Calculations on LiNbO3-type ZnTiO3 (R3c) with r²SCAN+U yield a conventional cell volume (hexagonal axes, 30 atoms) of 308.1 Å³. Calculations on orthorhombic SnCSi2O8 (Imm2) with MACE-MPA-0+D3(BJ) (machine-learned potential) yield a conventional cell volume (24 atoms) of 248.6 Å³. With GGA-PBEsol, we obtain for hexagonal TaAu3 (P6_3/mmc) a conventional cell volume (8 atoms) of 136.8 Å³. Calculations on triclinic UV2O6 (P-1) with r²SCAN+U yield a conventional cell volume of 103.7 Å³ and a number of atoms in the cell of 9. With r²SCAN, we obtain for HfRhGa5 (P4/mmm) a conventional cell volume (Z = 1) of 116.7 Å³. With rVV10, we obtain for monoclinic WMoO6 (Pm) a conventional cell volume of 102.8 Å³ and a number of formula units Z of 1. Calculations on Y2SnC (R-3m) with PET-OMat-S (machine-learned potential) yield a conventional cell volume (hexagonal axes) of 270.9 Å³, a number of formula units Z of 3 and a volume per atom of 22.58 Å³. Calculations on Cs2(O2)Br (C2/m) with rev-vdW-DF2 yield a conventional cell volume of 331.0 Å³ and a number of formula units Z of 2. With SCAN+rVV10, we obtain for rhombohedral YCrO3 (R-3c) (remark: not the ground state) a conventional cell volume (hexagonal axes, 30 atoms) of 326.6 Å³ and a volume per atom of 10.89 Å³. Calculations on ScGaN2 (P3m1) with GGA-PBE yield a conventional cell volume of 52.77 Å³, a number of formula units Z of 1 and a volume per atom of 13.19 Å³. With r²SCAN, we obtain for trigonal La2Pd6Zn (P-3m1) a conventional cell volume of 170.3 Å³ and a number of atoms in the cell of 9. Calculations on NaCl-type SnAs with GGA-PBE yield a conventional cell volume (Z = 4) of 195.7 Å³. Calculations on trigonal Ge3Si (P-3m1) with PET-OMAD-S (machine-learned potential) yield a conventional cell volume of 175.7 Å³ and a number of formula units Z of 2. Calculations on Ti4CuO2 (Cmcm) with r²SCAN yield a conventional cell volume (28 atoms) of 335.2 Å³. Calculations on orthorhombic CdIn2Se4 (Fmm2) with GGA-PBEsol yield a conventional cell volume of 784.3 Å³ and a number of atoms in the cell of 28. Calculations on PbSn5Te6 (C2/m) with PET-OMat-S (machine-learned potential) yield a conventional cell volume of 799.4 Å³ and a number of atoms in the cell of 24. Calculations on rhombohedral Sc2InS (R-3m) with r²SCAN yield a conventional cell volume (hexagonal axes) of 250.6 Å³ and a number of atoms in the cell of 12. Calculations on rhombohedral Li2CN2 (R-3m) with GGA-PBEsol yield a conventional cell volume (hexagonal axes, 15 atoms) of 157.8 Å³. With BEEF-vdW, we obtain for Ga3AlBSb5 (R3m) a conventional cell volume (hexagonal axes, Z = 3) of 844.9 Å³. With r²SCAN, we obtain for hexagonal Hf3Tc3ZnGe2 (P-62m) a conventional cell volume of 147.3 Å³ and a number of atoms in the cell of 9. Calculations on In6PAs2Sb3 (P3m1) with PET-OMat-S (machine-learned potential) yield a conventional cell volume of 389.8 Å³ and a number of atoms in the cell of 12. With r²SCAN+SOC, we obtain for tetragonal CdSn3Te4 (P4/mmm) a conventional cell volume (Z = 1) of 249.7 Å³. With GGA-PBEsol, we obtain for tetragonal ScAlN2 (P4/mmm) a conventional cell volume of 39.68 Å³, a number of formula units Z of 1 and a volume per atom of 9.921 Å³. Calculations on trigonal NaTiIO6 (P-31c) with r²SCAN yield a conventional cell volume (18 atoms) of 232.7 Å³ and a volume per atom of 12.93 Å³.